Simulation summary

HfTiTa2Ge2 (I4mm) by MACE-MPA-0 (machine-learned potential) => unit cell volume 215.2 Å³, number of formula units Z 2
Ti3Ru (Pm-3n) by r²SCAN => unit cell volume (8 atoms) 125.3 Å³
PbZnTe2 (P-4m2) by SCAN => unit cell volume (4 atoms) 146.0 Å³, volume per atom 36.50 Å³
ZnWN2 (P63mc) by HSE06 => unit cell volume 83.92 Å³, number of atoms in the cell 8
YbWO4 (Cmmm) by PET-OMat-S (machine-learned potential) => unit cell volume (Z = 2) 156.9 Å³
Hf2Pt3 (Cmcm) by r²SCAN => unit cell volume (Z = 4) 350.4 Å³, volume per atom 17.52 Å³
K2InH5 (P4/mmm) by HISS => unit cell volume 142.6 Å³, number of atoms in the cell 8
TlAuS3 (C2/c) by r²SCAN+rVV10 => unit cell volume 494.2 Å³, number of formula units Z 4
LaMgPd2 (Fm-3m) by r²SCAN => unit cell volume 338.7 Å³, number of formula units Z 4, volume per atom 21.17 Å³
CdBiAsO5 (P-1) by HSE06 => unit cell volume (16 atoms) 238.8 Å³
SrMnO2Br (Cmcm) by r²SCAN+U => unit cell volume (20 atoms) 392.6 Å³, volume per atom 19.63 Å³
CuO (P63mc) by SevenNet-l3i5 (machine-learned potential) (remark: doubtful: it relaxed to a cell whose proportions differ from the given one's by over 8%) => unit cell volume 46.70 Å³, number of atoms in the cell 4
Hf10PdC8S4 (P2/m) by r²SCAN => unit cell volume (Z = 1) 328.7 Å³
YAgCu (I4mm) by PET-OMAD-S (machine-learned potential) => unit cell volume (Z = 2) 112.7 Å³
Mo4S2Se5Te (P3m1) by GFN1-xTB (tight binding) (remark: doubtful: it relaxed to a cell whose proportions differ from the given one's by over 8%) => unit cell volume 230.4 Å³, number of formula units Z 1, volume per atom 19.20 Å³
Ta2Fe3Co4Pd9 (P4/mmm) by r²SCAN => unit cell volume (18 atoms) 248.8 Å³
InAl5Sb6 (C222) by r²SCAN => unit cell volume (24 atoms) 727.8 Å³
LuCo2Be4 (P42/mnm) by r²SCAN => unit cell volume 153.6 Å³, number of formula units Z 2
B2 HfCo by RPBE => unit cell volume (2 atoms) 32.72 Å³
Y2TlGaO6 (R3) by PBEsol => unit cell volume (hexagonal axes) 390.9 Å³, number of formula units Z 3
AgH2AlCO5 (Imma) by PBE+D3(BJ) => unit cell volume (Z = 4) 408.5 Å³, volume per atom 10.21 Å³
Hf2Te3SCl4 (Cm) by r²SCAN+D3(BJ) => unit cell volume 540.5 Å³, number of atoms in the cell 20
delafossite CuAlO2 (R-3m) by rVV10+U => unit cell volume (hexagonal axes) 124.0 Å³, number of atoms in the cell 12, volume per atom 10.33 Å³
ZnN2H4Te (P21) by r²SCAN+D4 => unit cell volume 206.2 Å³, number of formula units Z 2